[GGA-PBE] austenitic GaMnNi2: cell volume (16 atoms) = 195.7 Å³
[r²SCAN] Mn3ZrP2 (space group C2/m): cell volume (Z = 6) = 488.5 Å³
[r²SCAN] Mg3NF3 (space group Pm-3m): cell volume (Z = 1) = 74.41 Å³
[vdW-DF-cx] hexagonal Bi2Ge2Te5 (space group P-3m1): cell volume (Z = 1) = 273.2 Å³, volume per atom = 30.36 Å³
[r²SCAN] AlAuSc (space group P63mc): cell volume = 110.2 Å³, number of formula units Z = 2
[DFT-LDA] AlGa2SbAs2 (space group P3m1): cell volume (6 atoms) = 145.4 Å³, volume per atom = 24.23 Å³
[r2SCAN+D3(BJ)] TiZr3Hf4S16 (space group P-3m1): cell volume = 530.7 Å³, number of formula units Z = 1, volume per atom = 22.11 Å³
[GGA-PBEsol] AlNiCo2 (space group P4/mmm): cell volume (4 atoms) = 43.87 Å³